Calculated properties

- SnBrCl [Pnma, #62]: r2SCAN+rVV10 vibrational contribution to the entropy at 50 K 27.9 J/(mol K), vibrational contribution to the entropy at 100 K 62.7 J/(mol K), vibrational contribution to the entropy at 200 K 108.6 J/(mol K), vibrational contribution to the entropy at 298 K 137.4 J/(mol K), vibrational contribution to the entropy at 600 K 189.0 J/(mol K), vibrational contribution to the entropy at 1000 K 226.8 J/(mol K)